We ran r²SCAN on hexagonal WN₂ (P6̄m2) and found that its density is 12.32 g/cm³, its energy above competing phases is 108 meV/atom and its cohesive energy is 6.21 eV/atom. As measured, WN2 (hexagonal) has a density of 7700 kg/m³.
We ran r²SCAN on trigonal EuB₂O₃F₂ (P31m) and found that its density is 5.46 g/cm³, its energy above competing phases is 34 meV/atom and its cohesive energy is 6.24 eV/atom.
We ran r²SCAN on tetragonal V₆FeP (I4/mmm) and found that its density is 6.47 g/cm³, its energy above competing phases is 112 meV/atom, its cohesive energy is 4.81 eV/atom and its states at Fermi level is 0.51 per eV per atom.
We ran PBEsol on tetragonal Al₄PBi₂Sb (I4̄2m) and found that its density is 5.043 g/cm³, its mean distance to the nearest neighbour is 2.523 Å, its lattice constant a is 6.065 Å, its lattice constant c is 12.15 Å and its mean distance from Al to its 4 nearest neighbours is 2.633 Å.
We ran r²SCAN on hexagonal ScAuAl (P6̄2m) and found that its density is 8.10 g/cm³, its energy above competing phases is -94 meV/atom, its cohesive energy is 4.49 eV/atom and its states at Fermi level is 0.31 per eV per atom.
We ran r2SCAN+D4 on tellurite (TeO₂) and found that its density is 5.73 g/cm³ and its energy above competing phases is -59 meV/atom. Experiment gives it a density of 5.751 g/cm³ (tellurite, 298 K, X-ray cell volume).
We ran r²SCAN on tetragonal La₂CdSb₄ (P4̄m2) and found that its density is 6.77 g/cm³, its cohesive energy is 3.66 eV/atom and its states at Fermi level is 0.27 per eV per atom.
When Sc2NiAs2 (P63mc) is calculated with r²SCAN, the density is 5.66 g/cm³, the energy above competing phases is 10 meV/atom, the cohesive energy is 4.97 eV/atom and the states at Fermi level is 0.11 per eV per atom.